Computed values

According to r²SCAN+rVV10 with HSE06 band edges, hexagonal CrSb(10-10)/orthorhombic Na2S5(110) (remark: this method failed a lab check: a barrier's change between two metals on one substrate) has an electron barrier of 1.43 eV and a hole barrier of 1.35 eV.